Simulation summary

formula & symmetry & functional & remark & result \\
\hline
Na2P2S6 & P21/m & DFT (r2SCAN) & - & unit cell volume (Z = 2) 480.8 Å³ \\
CrIrTe & Cmcm, orthorhombic & r²SCAN+rVV10 & - & cell volume V (12 atoms) 247.1 Å³; volume per atom 20.59 Å³ \\
MnS & P6₃/mmc, hexagonal & DFT (r2SCAN) & not the ground state; doubtful & unit cell volume 71.94 Å³; number of formula units Z 2 \\
LiLaNi & P6̄2m, hexagonal & DFT (r2SCAN) & - & cell volume 184.9 Å³; number of atoms in the cell 9 \\
Cu3Au-type AuAg₃ & - & PET-OMAD-S (machine-learned potential) & - & unit cell volume 66.59 Å³; number of formula units Z 1; volume per atom 16.65 Å³ \\
YRhB₄ & I4/mmm, tetragonal & DFT (r2SCAN) & - & volume of the conventional unit cell 520.8 Å³; number of atoms in the cell 48; volume per atom 10.85 Å³ \\
LiOsO₄ & C2/m, monoclinic & DFT (r2SCAN) & - & cell volume 259.0 Å³; number of atoms in the cell 24 \\
PbSiCSn & P3m1, trigonal & SCAN+rVV10 & - & conventional cell volume (4 atoms) 87.88 Å³ \\
Sm₄Co₃Ga₁₆ & P4/mmm, tetragonal & DFT-PBE & - & unit cell volume 416.8 Å³; number of atoms in the cell 23 \\
cubic BaPbO3 & Pm-3m & DFT (r2SCAN) & - & unit cell volume 79.05 Å³; number of atoms in the cell 5 \\
InS & Pnnm, orthorhombic & N12 & - & conventional cell volume (8 atoms) 197.3 Å³; volume per atom 24.66 Å³ \\
YRhIrSi₂ & P4/nmm, tetragonal & DFT (r2SCAN) & - & volume of the unit cell (Z = 2) 163.3 Å³ \\
B2 RhMn & - & MS2 & not the ground state; doubtful: the cell's symmetry or starting geometry may have kept it from a lower structure & cell volume (Z = 1) 27.24 Å³ \\
Ti₂Ni₂AlP & R3m, rhombohedral & DFT (r2SCAN) & - & unit cell volume (hexagonal axes) 259.8 Å³; number of formula units Z 3 \\
RhGe & P63mc & DFT-PBEsol & - & volume of the unit cell (4 atoms) 80.60 Å³ \\
WO3 & R3c & r²SCAN+U & - & unit cell volume (hexagonal axes) 322.1 Å³; number of formula units Z 6 \\
PtPd3Si2Ge2 & Cmc21 & DFT-PBEsol & - & unit cell volume (32 atoms) 489.3 Å³ \\
Ba₂ZnS₃ & Pnma, orthorhombic & DFT (r2SCAN) & - & unit-cell volume (24 atoms) 645.7 Å³ \\
antifluorite K₂PtCl₆ & - & DFT (LDA) & - & conventional cell volume 830.8 Å³; number of atoms in the cell 36; volume per atom 23.08 Å³ \\
Mg₂PtSn & P4/mmm, tetragonal & vdW-DF2 & - & volume of the unit cell (4 atoms) 86.39 Å³ \\
Sc₅Al₃N₈ & Cmm2, orthorhombic & PET-MAD-S 1.6+D3(BJ) (machine-learned potential) & - & unit-cell volume 322.4 Å³; number of formula units Z 2 \\
Sb2SeTe2 & C2/m & PET-OMAD-S+D3(BJ) (machine-learned potential) & - & cell volume (10 atoms) 280.1 Å³ \\
Pt₂InSe₃ & R3̄m, rhombohedral & DFT (r2SCAN) & - & unit cell volume (hexagonal axes) 862.2 Å³; number of formula units Z 6; volume per atom 23.95 Å³ \\
Mg6NiPtPd4 & I4/mmm & hybrid DFT (HSE06) & - & unit cell volume (24 atoms) 370.4 Å³ \\
BaHgO₂ & P3₁21, trigonal & DFT-PBEsol & - & volume of the unit cell 234.1 Å³; number of atoms in the cell 12 \\
MgZr3Pt2AuAl2 & Amm2 & DFT-PBEsol & - & conventional cell volume 325.1 Å³; number of formula units Z 2 \\
NaZn₄As₃ & R3̄m, rhombohedral & DFT-PBE & - & unit cell volume (hexagonal axes) 503.3 Å³; number of formula units Z 3 \\
Ti₃WSi₄ & Pmmm, orthorhombic & r²SCAN+rVV10 & - & cell volume V (8 atoms) 114.8 Å³ \\
NaBi₂InO₆ & R3, rhombohedral & DFT (r2SCAN) & - & cell volume V (hexagonal axes, Z = 6) 829.2 Å³ \\
Mg3Pt4Zn & P4/mmm & DFT-PBEsol & - & unit-cell volume 119.5 Å³; number of formula units Z 1 \\
(SeCl₃)(SO₃Cl) & P3, trigonal & r²SCAN+D4 & - & cell volume V (Z = 1) 235.5 Å³ \\
Rh2CuSn & I4/mmm & PET-OMat-S (machine-learned potential) & - & volume of the conventional unit cell 119.8 Å³; number of formula units Z 2; volume per atom 14.98 Å³ \\